{"compound": "F-43m zinc selenide (110) with a Fm-3m barium magnesium tungstate (110) overlayer", "method": "r2SCAN+rVV10", "work of separation [J/m²]": 0.65, "shortest distance across [Å]": 1.96, "interface dipole [eV]": -1.15}
{"compound": "Co1 Ge1 Mg1 O4", "space_group": "#74", "method": "r2SCAN+U shifted to the HSE06 gap", "refractive index at 589 nm (along a)": 1.91, "refractive index at 589 nm (along b)": 1.88, "refractive index at 589 nm (along c)": 1.88}
{"compound": "MgAu2Zn2Ga2", "space_group": "C2/m", "method": "r2SCAN", "elastic constant (C44) [GPa]": 13.5, "elastic constant (C55) [GPa]": 14.8, "elastic constant (C66) [GPa]": 25.5, "elastic constant (C15) [GPa]": 8.4, "elastic constant (C25) [GPa]": -9.3, "elastic constant (C35) [GPa]": 0.0}
{"compound": "In1 Pb1 S4 Ti1", "space_group": "#62", "system": "(100)-oriented surface", "method": "r2SCAN", "surface ionization energy [eV]": 5.20}